| Compound | Space group | System | Theory | Remark | Result | measured |
|---|---|---|---|---|---|---|
| La2CuInS5 (lanthanum copper indium sulfide) | Cmc21 | - | r²SCAN | without LO-TO splitting | highest optical phonon frequency at Γ 319 cm^-1 | - |
| intermetallic YRhIn2 | Cmcm | - | r²SCAN | - | reflectivity at 450 nm 51 %; reflectivity at 550 nm 46 %; reflectivity at 633 nm 51 %; reflectivity at 650 nm 53 % | - |
| intermetallic YMg2Zn9 | R-3m | - | r²SCAN | - | free-carrier plasma frequency 4.78 eV; RMS Fermi velocity 6.44 ×10⁵ m/s; resistivity–mean free path product (ρλ) 15.0 ×10⁻¹⁶ Ω m²; smallest principal plasma frequency 4.49 eV; maximum plasma frequency 4.91 eV; resistivity × MFP along the best axis 13.8 ×10⁻¹⁶ Ω m² | - |
| Cs2BaSnO4 (cesium barium tin oxide) | I-4 | - | r2SCAN+rVV10 | - | EFG V_zz (Ba) 17.1 ×10²¹ V/m²; asymmetry parameter of the electric field gradient at Ba 0.00; abs(C_Q) for Ba 97.4 MHz; position of the highest-frequency peak in the barium NQR spectrum 48.7 MHz; EFG V_zz (Sn) 7.45 ×10²¹ V/m²; asymmetry parameter of the electric field gradient at Sn 0.00 | - |
| intermetallic CsRbAgBi | P21/m | - | r2SCAN+rVV10 | - | abs(C_Q) for Bi 250 MHz; position of the highest-frequency peak in the bismuth NQR spectrum 39.5 MHz | - |
| (01-12) Ag3Au3Ge10P12 surface | R3m | - | r²SCAN | may be polar | surface energy σ 0.8 J/m^2 | - |
| Na2LiRhH4 (sodium lithium rhodium hydride) | Cmcm | - | r²SCAN | - | formation enthalpy -0.4 eV/atom | - |
| ZnS (zinc sulphide) | P42/mnm | - | r2SCAN+rVV10 | - | ρ_calc 3.98 g/cm3; energy of cohesion 3.29 eV/atom | ZnS (α, hexagonal, P63mc): density = 3.98 g/cm³; ZnS (β, F-43m): cohesive energy = 3.17 eV per atom (298 K) |
| C10H8Cl2Cu2N2 | P21/c | - | r2SCAN+rVV10 | - | average Bader volume per N atom 13.0 Å³; average Bader volume per H atom 6.2 Å³; average Bader volume per Cu atom 13.8 Å³; average Bader volume per C atom 10.1 Å³; average Bader volume per Cl atom 27.3 Å³ | - |
| AgAsTeO6 | P-31c | Si on As's site, in equilibrium with the phases into which the crystal would decompose | r2SCAN with HSE06 band edges | further charges may be stable | formation energy at the VBM for charge state 0 1.64 eV; formation energy at the VBM for charge state -1 2.30 eV | - |
| AgCr2PaO8 (silver chromium protactinium oxide) | I-4m2 | - | r²SCAN | - | net spin magnetic moment including spin–orbit interaction 1.99 μB per formula unit | - |
| Ra2NiCl6 (radium nickel chloride) | Fm-3m | - | r2SCAN+U+rVV10 | - | EFG V_zz (Ra) 0.006 ×10²¹ V/m²; EFG V_zz (Ni) -0.038 ×10²¹ V/m²; asymmetry parameter of the electric field gradient at Ni 0.00; abs(C_Q) for Ni 0.150 MHz; position of the highest-frequency peak in the nickel NQR spectrum 0.075 MHz; EFG V_zz (Cl) 3.07 ×10²¹ V/m² | - |
| Mg2Pt3O8 | C2/m | Dy on Pt's site, site 4h at 0 0.25 0.5 | r2SCAN with HSE06 band edges | further charges may be stable; 4f levels left out | ε(0/-1) − E_v 0.57 eV; E_c − ε(0/-1) 2.47 eV | - |
| CaAl2Te4 (calcium aluminum telluride) | P4/nbm | Te vacancy (V_Te), optimal growth conditions for forming the defect | r2SCAN+rVV10 with HSE06 band edges | - | formation energy at the VBM for charge state +2 0.53 eV; formation energy at the VBM for charge state +1 1.45 eV; formation energy at the VBM for charge state 0 2.02 eV; formation energy at the VBM for charge state -1 4.08 eV; formation energy at the VBM for charge state -2 6.34 eV | - |
| La8PdAs3Te4 | R-3m | - | r2SCAN+rVV10 | - | E_F-referenced center of mass of the occupied As 4s partial DOS -10.51 eV; As 4p orbital occupancy per atom 3.8; E_F-referenced center of mass of the occupied As 4p partial DOS -2.52 eV; Te 5s orbital occupancy per atom 1.6; E_F-referenced center of mass of the occupied Te 5s partial DOS -11.86 eV; Te 5p orbital occupancy per atom 4.4 | - |
| intermetallic Ag2Zn | I4/mmm | - | optB88-vdW | doubtful: the differences between the cells may be largely numerical noise or rounding; without LO-TO splitting | highest optical phonon frequency at Γ 165 cm^-1 | - |
| Sc2HfInC (scandium hafnium indium carbide) | P4/mmm | +1.5% uniaxial deformation along [110] | MACE-MPA-0 (machine-learned potential) | - | strain energy per atom 2.502 meV/atom; stress along the uniaxial loading direction (positive for tension) 2.830 GPa | - |
| EuNi2Sb2 | I4/mmm | - | r²SCAN | - | Eu 5d partial density of states at the Fermi level per eV per Eu atom 0.41; Eu 4f partial density of states at the Fermi level per eV per Eu atom 0.68; Ni 3d partial density of states at the Fermi level per eV per Ni atom 0.49; Sb 5s partial density of states at the Fermi level per eV per Sb atom 0.036; Sb 5p partial density of states at the Fermi level per eV per Sb atom 0.25 | - |
| MgHfH4 | R-3m | spin-orbit: if heavy | Ziman's formula (on r2SCAN's electron-phonon coupling, with PBEsol's spin-orbit correction) | - | phonon-limited TCR at room temperature (r2SCAN, including any SOC correction) 0.426 % per K | - |
| RbBaVS4 (rubidium barium vanadium sulfide) | P21/m | - | r2SCAN+rVV10 | - | elastic modulus c46 -1.7 GPa | - |
| Au2ZnGeSe4 | I-4 | - | PET-OMAD-S+D3(BJ) (machine-learned potential) | - | V/N 23 Å3/atom | - |
| filled skutterudite UFe4P12 | - | - | r²SCAN | - | fully spin-polarised energy range at the top of the valence band 0.06 eV; absolute difference between majority- and minority-spin CBM energies 0.65 eV | - |
| intermetallic Ti3Pd2 | I4/mmm | - | PBEsol+SOC | - | electronic DOS in a window of about ±0.2 eV centered on the Fermi energy 1.194 states/eV per atom | - |
| intermetallic Ca3Ni2PdPt6 | R-3m | - | r²SCAN | - | incompressibility 146 GPa | - |